Calculated properties

## Th2Au (space group I4/mcm)
r²SCAN results
volume of the conventional unit cell: 335.6 Å³
number of formula units Z: 4

## CuZn2ScS4 (space group I-42m)
HSE results
volume of the conventional unit cell (Z = 2): 330.4 Å³

## RuNi2Cu3 (space group Pm)
GGA-PBEsol results
volume of the conventional unit cell: 68.38 Å³
number of atoms in the cell: 6

## InGaS2Se (space group Cmc21)
rVV10 results
volume of the conventional unit cell: 485.4 Å³
number of atoms in the cell: 20

## rocksalt tantalum(IV) carbide (space group Fm-3m)
GGA-PBE results
volume of the conventional unit cell: 89.70 Å³
number of formula units Z: 4

## LaIr2Ga2 (space group P4/nmm)
PET-OMat-S (machine-learned potential) results
volume of the conventional unit cell: 193.2 Å³
number of atoms in the cell: 10

## Co5AgCu (space group I4mm)
EAM (force field) results
volume of the conventional unit cell (14 atoms): 170.9 Å³

## TiP-type zirconium monoarsenide (space group P63/mmc)
r²SCAN results
volume of the conventional unit cell (Z = 4): 163.9 Å³
volume per atom: 20.49 Å³

## Ag2ZnO4 (space group Fddd)
r²SCAN results
volume of the conventional unit cell (56 atoms): 739.2 Å³

## Hf2NbVN4 (space group Cm)
GGA-PBEsol results
volume of the conventional unit cell: 169.4 Å³
number of formula units Z: 2
volume per atom: 10.59 Å³

## Na4SnSe4 (space group P-421c)
r2SCAN+rVV10 results
volume of the conventional unit cell: 475.4 Å³
number of atoms in the cell: 18

## ordered Ba0.5Ca0.5S (space group I41/amd)
r²SCAN results
volume of the conventional unit cell: 454.2 Å³
number of atoms in the cell: 16
volume per atom: 28.39 Å³